First-principles data

U2N2Po (space group I4/mmm)
functional: r²SCAN
theoretical band gap: 0.00 eV

yttrium palladium arsenide (Y3Pd7As4) (space group C2/m)
functional: r²SCAN
theoretical band gap: 0.00 eV